formula  symmetry  system  method  fluorine adsorption energy predicted by a machine-learning interatomic potential on a structure optimised by the potential rather than by DFT [eV]
NbSi₂ (niobium disilicide)  Ccce  (312) slab, slab: large  learned potential, on a structure that it relaxed and DFT didn't  -1.46